First-principles data

r²SCAN predicts that MgCu2SiS2Se2 (space group Fmm2, orthorhombic) has a volume of the conventional unit cell (32 atoms) of 644.4 Å³. r²SCAN predicts that Ti3Ru6AlSi2 (space group Immm, orthorhombic) has a volume of the conventional unit cell (Z = 2) of 322.8 Å³. HSE06 predicts that CsHS (space group R3m) has a volume of the conventional unit cell (hexagonal axes, Z = 3) of 288.4 Å³. HISS predicts that SnGe3Se2Te2 (space group Cm, monoclinic) (remark: doubtful: it relaxed to a cell whose proportions differ from the given one's by over 8%) has a volume of the conventional unit cell (16 atoms) of 431.9 Å³. r²SCAN+rVV10 predicts that ZrNAt (space group Pmmn, orthorhombic) has a volume of the conventional unit cell of 151.6 Å³, a number of atoms in the cell of 6 and a volume per atom of 25.26 Å³. r²SCAN+rVV10 gives BaBiO2Br (space group I4_1/amd, tetragonal) a volume of the conventional unit cell of 922.0 Å³ and a number of atoms in the cell of 40. r²SCAN predicts that La4Ir2Pd (space group C2/m, monoclinic) has a volume of the conventional unit cell (14 atoms) of 412.7 Å³ and a volume per atom of 29.48 Å³. rev-vdW-DF2 predicts that PtGeI6 (space group R-3) has a volume of the conventional unit cell (hexagonal axes, Z = 3) of 918.7 Å³. PBE+U gives Mg3CrO4F (space group I4/mcm, tetragonal) a volume of the conventional unit cell of 377.6 Å³ and a number of atoms in the cell of 36. r²SCAN gives Sr2Pt4In3Ge (space group P-4m2, tetragonal) a volume of the conventional unit cell (Z = 1) of 226.3 Å³ and a volume per atom of 22.63 Å³. r²SCAN predicts that NaCrH4 (space group P-421m) has a volume of the conventional unit cell of 120.2 Å³ and a number of formula units Z of 2. PBEsol predicts that FePtGa2 (space group P4/mmm, tetragonal) has a volume of the conventional unit cell (Z = 1) of 52.61 Å³ and a volume per atom of 13.15 Å³. PET-OMat-S (machine-learned potential) gives Hf2ZrV2O10 (space group R3m, rhombohedral) a volume of the conventional unit cell (hexagonal axes) of 464.5 Å³, a number of formula units Z of 3 and a volume per atom of 10.32 Å³. PBE predicts that YPt4Zn8 (space group I4/mmm) has a volume of the conventional unit cell (26 atoms) of 423.8 Å³. PBE+U gives Cs2MnFeF8 (space group P2_1/c, monoclinic) a volume of the conventional unit cell (24 atoms) of 420.0 Å³. PBEsol gives BiSbSe3 (space group P-1) a volume of the conventional unit cell of 590.8 Å³, a number of atoms in the cell of 20 and a volume per atom of 29.54 Å³. r²SCAN gives Ag2Se2S (space group C2/m) a volume of the conventional unit cell (Z = 4) of 470.4 Å³. r²SCAN gives niobium tetratelluride (NbTe4) (space group P4/mcc, tetragonal) a volume of the conventional unit cell of 302.1 Å³ and a number of formula units Z of 2. SOGGA predicts that BaCu2AsP (space group I4mm, tetragonal) has a volume of the conventional unit cell (10 atoms) of 187.5 Å³ and a volume per atom of 18.75 Å³. PBEsol gives KRuO3 (space group P2_1/m, monoclinic) a volume of the conventional unit cell (10 atoms) of 140.3 Å³. r²SCAN predicts that Ta2Fe3Ga (space group P6_3/mmc, hexagonal) has a volume of the conventional unit cell (12 atoms) of 163.9 Å³ and a volume per atom of 13.66 Å³. PBEsol predicts that TiHfO4 (space group F-43m, cubic) has a volume of the conventional unit cell of 641.1 Å³ and a number of formula units Z of 4. PBEsol gives Mn3Co4Ni (space group Amm2) a volume of the conventional unit cell (16 atoms) of 160.4 Å³. r²SCAN predicts that cobalt(II) tantalate (CoTa2O6) (space group P4_2/mnm, tetragonal) has a volume of the conventional unit cell (18 atoms) of 205.4 Å³. r²SCAN predicts that Na3Au (space group P6_3/mcm, hexagonal) has a volume of the conventional unit cell of 250.4 Å³, a number of atoms in the cell of 8 and a volume per atom of 31.30 Å³. r²SCAN+rVV10 predicts that Mn2VSe6 (space group C2/m, monoclinic) has a volume of the conventional unit cell (Z = 2) of 385.0 Å³. MS2 gives CdSnS (space group P3m1, trigonal) a volume of the conventional unit cell of 69.19 Å³ and a number of formula units Z of 1. r²SCAN predicts that K7Zn4InSe8 (space group Pm, monoclinic) has a volume of the conventional unit cell of 586.4 Å³ and a number of atoms in the cell of 20. PBEsol gives calcium digermanide (CaGe2) (space group I4/mmm, tetragonal) a volume of the conventional unit cell (6 atoms) of 127.9 Å³. GFN1-xTB (tight binding) predicts that Cu2HgCl2Br2 (space group C2, monoclinic) has a volume of the conventional unit cell of 380.3 Å³ and a number of formula units Z of 2. PET-OMat-S (machine-learned potential) predicts that Ga3Al2As4Sb (space group R3m, rhombohedral) has a volume of the conventional unit cell (hexagonal axes) of 746.9 Å³ and a number of formula units Z of 3. PBEsol gives titanium orthosilicate (TiSiO4) (space group P2_1/c, monoclinic) a volume of the conventional unit cell of 108.4 Å³, a number of formula units Z of 2 and a volume per atom of 9.035 Å³.